Simulation summary

Task: estimate the HSE06 result for monoclinic WMoLa2N6 [Pm].
Answer: mean distance from W to its 6 nearest neighbours 2.051 Å and mean distance from Mo to its 6 nearest neighbours 2.054 Å

Task: estimate the HSE06 result for monoclinic WMo3O12 [Cm].
Answer: mean distance from W to its 6 nearest neighbours 1.936 Å and mean distance from Mo to its 6 nearest neighbours 1.935 Å